IrScBiO6 in P-31c, 600 K / r²SCAN / a-axis κph within one 100 nm crystallite 1.4 W/m·K / κL ∥ b (within one 100 nm grain) 1.4 W/m·K / lattice thermal conductivity along the c axis within a single 100 nm grain 1.3 W/m·K
YGeF7 in P2_1/c, 600 K / r²SCAN / a-axis κph within one 100 nm crystallite 1.6 W/m·K / κL ∥ b (within one 100 nm grain) 1.6 W/m·K / lattice thermal conductivity along the c axis within a single 100 nm grain 1.7 W/m·K
MnF2 (manganese(II) fluoride) in Pbcn, 300 K / r2SCAN+U / a-axis κph within one 100 nm crystallite 3.3 W/m·K / κL ∥ b (within one 100 nm grain) 3.3 W/m·K / lattice thermal conductivity along the c axis within a single 100 nm grain 3.9 W/m·K
NiPdO3 in R-3, at 300 K / r2SCAN+U / a-axis κph within one 100 nm crystallite 14 W/m·K / κL ∥ b (within one 100 nm grain) 14 W/m·K / lattice thermal conductivity along the c axis within a single 100 nm grain 9.9 W/m·K
InZnON in Pmc2_1, 300 K / r²SCAN / a-axis κph within one 100 nm crystallite 8.9 W/m·K / κL ∥ b (within one 100 nm grain) 6.6 W/m·K / lattice thermal conductivity along the c axis within a single 100 nm grain 8.4 W/m·K
Li6WN4 (lithium nitridotungstate) in P4_2/nmc, 600 K / r²SCAN / a-axis κph within one 100 nm crystallite 3.3 W/m·K / κL ∥ b (within one 100 nm grain) 3.3 W/m·K / lattice thermal conductivity along the c axis within a single 100 nm grain 3.7 W/m·K
BaIn2O4 in Pnma, at 600 K / r²SCAN / a-axis κph within one 100 nm crystallite 2.1 W/m·K / κL ∥ b (within one 100 nm grain) 3.9 W/m·K / lattice thermal conductivity along the c axis within a single 100 nm grain 1.8 W/m·K
IrZnSbO6 in P4_2nm, 600 K / r²SCAN / a-axis κph within one 100 nm crystallite 5.5 W/m·K / κL ∥ b (within one 100 nm grain) 5.5 W/m·K / lattice thermal conductivity along the c axis within a single 100 nm grain 6.0 W/m·K
GaSiAsSe in P3m1, 300 K / r2SCAN+rVV10 / a-axis κph within one 100 nm crystallite 16 W/m·K / κL ∥ b (within one 100 nm grain) 16 W/m·K / lattice thermal conductivity along the c axis within a single 100 nm grain 0.90 W/m·K
GdRuO4 in P-1, at 300 K / r²SCAN / a-axis κph within one 100 nm crystallite 3.0 W/m·K / κL ∥ b (within one 100 nm grain) 3.4 W/m·K / lattice thermal conductivity along the c axis within a single 100 nm grain 1.7 W/m·K
NiCu2F5 in Cmcm, 300 K / r2SCAN+U (remark: metallic, and in good metals electrons carry most of the heat; the lattice part leaves out scattering by electrons, so may be too high) / a-axis κph within one 100 nm crystallite 2.8 W/m·K / κL ∥ b (within one 100 nm grain) 1.3 W/m·K / lattice thermal conductivity along the c axis within a single 100 nm grain 2.0 W/m·K
FeTiF6 in P-1, at 300 K / r2SCAN+U / a-axis κph within one 100 nm crystallite 2.3 W/m·K / κL ∥ b (within one 100 nm grain) 2.4 W/m·K / lattice thermal conductivity along the c axis within a single 100 nm grain 2.8 W/m·K
V3AsTe3 in P6_3/m, 600 K / r²SCAN / a-axis κph within one 100 nm crystallite 1.1 W/m·K / κL ∥ b (within one 100 nm grain) 1.1 W/m·K / lattice thermal conductivity along the c axis within a single 100 nm grain 2.1 W/m·K
scottyite (Cu2BaSi2O7), 600 K / r²SCAN / a-axis κph within one 100 nm crystallite 1.3 W/m·K / κL ∥ b (within one 100 nm grain) 2.1 W/m·K / lattice thermal conductivity along the c axis within a single 100 nm grain 2.0 W/m·K
GaF3 (gallium fluoride) in Cmcm, 300 K / r²SCAN / a-axis κph within one 100 nm crystallite 4.1 W/m·K / κL ∥ b (within one 100 nm grain) 3.6 W/m·K / lattice thermal conductivity along the c axis within a single 100 nm grain 5.2 W/m·K
Sr3InB3O9 in R-3, 300 K / r²SCAN / a-axis κph within one 100 nm crystallite 1.4 W/m·K / κL ∥ b (within one 100 nm grain) 1.4 W/m·K / lattice thermal conductivity along the c axis within a single 100 nm grain 1.8 W/m·K